Compound  Space group  Method  Remark  Result
KLiRbSb  P-6m2  DFT (PBEsol)  -  energy of formation -0.44 eV per atom
amorphous 53.4SiO$_2$–24.2Ta$_2$O$_5$–22.4MgO (mol%)  -  r2SCAN meta-GGA  a learned potential made the glass  formation energy -2.927 eV/atom
Al$_3$Co$_4$Ge  P4/mmm  PET-OMat-S (machine-learned potential)  -  lowest optical phonon at the zone centre (negative if imaginary) 101.4 cm⁻¹
Ba$_3$IrPt  R-3m  r²SCAN+rVV10  -  net moment 0.12 μB per atom
AuBaLaSTe$_2$  Cmcm  r²SCAN and r²SCAN+rVV10  has imaginary modes  electronic permittivity 8.21; refractive index 2.86; birefringence 0.066; reflectance below the gap 0.233; electronic polarisability 30.7 Å³ per formula unit; highest polar longitudinal frequency 235 cm-1
BrSY  Pmmn  r²SCAN+D4  -  bulk modulus 22 GPa
NiO$_{14}$P$_5$  P2$_1$/c  r²SCAN+U  -  site moments (Ni) 1.80 μB
AlCuSe$_3$Sr  P2$_1$/m  r2SCAN meta-GGA  -  mean Bader basin volume (Sr) 19.2 Å³; mean Bader basin volume (Cu) 12.9 Å³; mean Bader basin volume (Al) 5.9 Å³; mean Bader basin volume (Se) 31.9 Å³